Simulation summary

- Ca8 N2 P2 Se1 Te1 in Amm2: HSE06 hybrid DFT volume of the unit cell 657.4 Å³, number of formula units Z 2, volume per atom 23.48 Å³
- Cu1 Ni1 P1 in P4/nmm: DFT (PBEsol) volume of the unit cell 70.78 Å³, number of formula units Z 2
- CaAgNi4 in I-4m2: SevenNet-0 (machine-learned potential) volume of the unit cell (12 atoms) 171.1 Å³, volume per atom 14.26 Å³
- Rb2LuGaBr5Cl in P1: PET-OMAD-S (machine-learned potential) volume of the unit cell 333.5 Å³, number of atoms in the cell 10